Calculated properties

* Cr2WO6 in Pbcn, no. 60: r2SCAN+U+rVV10 total magnetic moment per formula unit 0.00 μB
* Na2LiFeF6 in P-3m1, no. 164: HSEsol (remark: another spin order may be lower) total magnetic moment per formula unit 5.0 μB
* Co2Mn3FeO8 in R-3m, no. 166: PBE+U (remark: another spin order may be lower) total magnetic moment per formula unit 11.00 μB
* CsN2 in Immm, no. 71: DFT (r2SCAN) total magnetic moment per formula unit 0.00 μB
* Co5Si3 in P63/mcm: DFT (r2SCAN) total magnetic moment per formula unit 4.71 μB
* YbScAs in P-62m, no. 189: DFT (r2SCAN) total magnetic moment per formula unit 1.79 μB
* Sm2Mg3Cd in R-3m, no. 166: DFT (r2SCAN) (remark: 4f moments left out) total magnetic moment per formula unit 0.00 μB
* LaIrIn4 in Cmcm, no. 63: DFT (r2SCAN) total magnetic moment per formula unit 0.00 μB
* CrV2O6 in P42nm, no. 102: r2SCAN+U total magnetic moment per formula unit 4.00 μB
* Cu24Al7Sn in I4/mmm, no. 139: DFT (r2SCAN) total magnetic moment per formula unit 0.00 μB
* W2MnFe in P4/mmm: WC total magnetic moment per formula unit 2.27 μB
* Li2VP2 in P-4m2, no. 115: DFT (r2SCAN) (remark: the magnetic order is undecided) total magnetic moment per formula unit 1.0 μB